Simulation summary

[r²SCAN] ordered Si0.5Ge0.5 in P3m1, trigonal: unit cell volume (8 atoms) = 171.1 Å³
[r²SCAN] RbClF2 in P63/mmc: unit cell volume (Z = 2) = 207.1 Å³
[PBE+D3(BJ)] Al3As2Sb in P3m1: unit cell volume = 148.4 Å³, number of formula units Z = 1
[r²SCAN+rVV10] beta-Li3PO4 in Pmn21: unit cell volume = 151.5 Å³, number of formula units Z = 2, volume per atom = 9.470 Å³
[HSE] NaAuBr4 in P-42c, tetragonal: unit cell volume (Z = 2) = 436.3 Å³, volume per atom = 36.36 Å³
[PET-OMat-S (machine-learned potential)] Tl2WCl6 in Fm-3m: unit cell volume (36 atoms) = 1033 Å³
[r²SCAN] Sr4AuIn in Pnma, orthorhombic: unit cell volume = 907.7 Å³, number of atoms in the cell = 24
[r²SCAN] Sc2GeN in P63/mmc, hexagonal: unit cell volume = 122.7 Å³, number of atoms in the cell = 8, volume per atom = 15.34 Å³